[r²SCAN] AgBaP in I41md, #109: ΔH_f = -0.85 eV per atom